* rhombohedral RbNiGa₄As₂ (space group R3̄m, no. 166), spin-orbit: if heavy: DFT (r2SCAN) phonon-limited resistivity along the most conductive direction at 300 K 16.68 μΩ-cm, ρ_max/ρ_min over crystal directions 122.22, r2SCAN Ziman electron-phonon resistivity at 77 K, SOC-corrected where applicable 3.88 μΩ-cm, temperature coefficient of the phonon-limited resistivity at 300 K (r2SCAN, with any spin-orbit correction) 0.363 % per K, r2SCAN Drude scattering time τ of electrons at 300 K, including any SOC correction 19.3 fs, ħω_p (r2SCAN, incl. any SOC correction) 3.19 eV